Computed values

r²SCAN+DMFT at 600 K with a fixed double counting run on MnTa₅Ti₂ in #224, double counting: fixed, bands: r2scan, kelvin: 600 finished: magnetic-ion contribution to the states at the poorer edge of the DMFT gap (0 if there is no gap or a wide band sets it) = 0.00 %
PBEsol+DMFT at 600 K with J = 0.25 eV run on Mo₂Dy₂O₇ in #227, j: 0.25, double counting: following, bands: pbesol, kelvin: 600 (remark: 4f levels left out) finished: magnetic-ion contribution to the states at the poorer edge of the DMFT gap (0 if there is no gap or a wide band sets it) = 0.00 %
PBEsol+DMFT at 600 K run on CoB₂O₄ in #1 finished: magnetic-ion contribution to the states at the poorer edge of the DMFT gap (0 if there is no gap or a wide band sets it) = 52 %
r²SCAN+DMFT at 600 K with U = 5.1 eV and a fixed double counting run on MnPd4Ag in P4/mmm, u: 5.1, double counting: fixed, bands: r2scan, kelvin: 600 finished: magnetic-ion contribution to the states at the poorer edge of the DMFT gap (0 if there is no gap or a wide band sets it) = 0.00 %